Ca5Sb3F [I4/mcm], holes | HSE06 + SOC | maximum power factor per unit relaxation time (PF/τ) for Seebeck magnitudes ≥ 100 μV/K at 300 K: 2.7 ×10¹⁰ W/(m K² s) | maximum power factor per unit relaxation time (PF/τ) for Seebeck magnitudes ≥ 100 μV/K at 600 K: 8.9 ×10¹⁰ W/(m K² s) | maximum power factor per unit relaxation time (PF/τ) for Seebeck magnitudes ≥ 100 μV/K at 900 K: 19 ×10¹⁰ W/(m K² s)
Mg2 Pb3 Se3 Te2 [Imm2] | TASK | m_e*: 0.28 m_e
alpha-alane (AlH3), 300 K | r2SCAN | median mean free path of heat-carrying phonons: 96 nm | median speed of heat-carrying phonons: 5.3 km/s | median lifetime of heat-carrying phonons: 20 ps
Co1 Ga5 La1 [P4/mmm] | r2SCAN (remark: without LO-TO splitting) | highest optical phonon frequency at Γ: 232 1/cm